First-principles data

formula, symmetry, functional, result
Ba2CuO2Cl, R-3m, PBE, "unit cell volume (hexagonal axes, Z = 3) 459.5 Å³; volume per atom 25.53 Å³"
L12 Fe3Ge, -, r2SCAN, unit cell volume 49.25 Å³; number of atoms in the cell 4; volume per atom 12.31 Å³
Ag2GeTe3, Cm, N12, unit cell volume 370.3 Å³; number of formula units Z 2; volume per atom 30.86 Å³
Mg2Zn3O5, Cm, rigid-ion Morse (force field), unit cell volume (20 atoms) 236.8 Å³; volume per atom 11.84 Å³
SnSe, P63mc, LDA, unit cell volume (8 atoms) 215.7 Å³
trigonal InAl3P3Sb, P3m1, MACE-MPA-0 (machine-learned potential), unit cell volume 194.2 Å³; number of formula units Z 1
tetragonal K5Sr2As3, I4/mmm, PBE, unit cell volume (Z = 2) 735.6 Å³
rhombohedral YLiO2, R-3m, MACE-MPA-0 (machine-learned potential), "unit cell volume (hexagonal axes, 12 atoms) 186.3 Å³"
NaBeP, P63/mmc, PBEsol, unit cell volume 101.3 Å³; number of atoms in the cell 6
Sr2LaNbO6, Fm-3m, vdW-DF2, unit cell volume 674.5 Å³; number of formula units Z 4
Y5ScNi2Zn4, C2/m, HSE12s, unit cell volume (24 atoms) 508.8 Å³
Cs2Sn2PtS4, Fmmm, PBEsol, unit cell volume 1157 Å³; number of formula units Z 4
monoclinic Pb3SSe2, P21/m, SevenNet-0 (machine-learned potential), unit cell volume 348.9 Å³; number of formula units Z 2; volume per atom 29.07 Å³
HfZrCN, R3m, SevenNet-0 (machine-learned potential), "unit cell volume (hexagonal axes, Z = 3) 149.5 Å³"
rhombohedral Cd4In5Ga3S16, R-3m, r2SCAN, unit cell volume (hexagonal axes) 1856 Å³; number of formula units Z 3
Nb4NiSn2, I4/mcm, r2SCAN, unit cell volume (28 atoms) 541.0 Å³
triclinic In3BiTa4O16, P1, HSE06, unit cell volume (24 atoms) 299.1 Å³
monoclinic LiTa2NbO8, Cm, PBEsol, unit cell volume 318.4 Å³; number of formula units Z 2; volume per atom 13.27 Å³
trigonal La2PtO2, P-3m1, HSE06, unit cell volume (5 atoms) 100.6 Å³
monazite-type YPO4, -, r2SCAN, unit cell volume 272.4 Å³; number of formula units Z 4
cubic AuNbF6, Fm-3m, SCAN+rVV10, unit cell volume 660.0 Å³; number of formula units Z 4; volume per atom 20.62 Å³
LiCoMn3O8, R-3m, PBE+U, unit cell volume (hexagonal axes) 437.6 Å³; number of formula units Z 3; volume per atom 11.22 Å³
monoclinic PbSn5S6, C2/m, WC, unit cell volume (Z = 2) 587.4 Å³
monoclinic ordered Zn0.5Cd0.5Se, Cm, Stillinger-Weber (force field), unit cell volume (16 atoms) 401.7 Å³